Computed values

Compound  Symmetry  System  Theory  Result  experimental value
TaZnTl₂  P4/mmm, #123  -  BEEF-vdW  near-Fermi-level density of states (DOS, window half-width ≈ 0.2 eV) 0.683 states/eV per atom; mean Fermi velocity ⟨v_F⟩ 4.633 10⁵ m/s  -
Ca₁₂PtZn₆  Im3̄, #204  -  r2SCAN meta-GGA  number of electrons in occupied 5d states per Pt atom 9.5; occupied Pt 5d band centre relative to E_F -2.43 eV; number of electrons in occupied 3d states per Zn atom 10; occupied Zn 3d band centre relative to E_F -7.38 eV  -
ZnTe  F-43m  +0.75% biaxial strain in the (111) plane  GGA-PBEsol  lowest optical phonon frequency at Γ (imaginary shown as negative) 177.7 cm-1; lattice thermal conductivity at 300 K, averaged over x, y and z 21.06 W/(m·K); 300 K lattice thermal conductivity (LTC) transverse to the c axis 20.86 W/(m·K); κ_L along the c axis at 300 K 21.45 W/(m·K); average κ_L at 300 K (isotopically pure) 22.16 W/(m·K)  unstrained ZnTe (F-43m): thermal conductivity = 0.18 W/(cm K) (300 K, lattice part); unstrained ZnTe (cubic, F-43m): thermal conductivity = 0.18 W/(cm K) (300 K)
La₄Ir₂Ag  R3̄m, #166  -  r2SCAN+rVV10  (V_xx − V_yy)/V_zz at the Ag site 0.00  -
LiCaP  P4/nmm, #129  -  PET-MAD-S 1.6 (machine-learned potential)  K_0 50 GPa  -
Nb₃Ag(211)  Pm3̄n, #223  -  r2SCAN meta-GGA  work function Φ 3.9 eV  -
Rb₂PbBe₂F₈  R3̄m, #166  -  r2SCAN meta-GGA  energy separation ΔE to the next valence band 0.64 eV  -
Mg₉SiSb₂N₂  P3̄m1, #164  -  r2SCAN+rVV10  K_0 71 GPa  -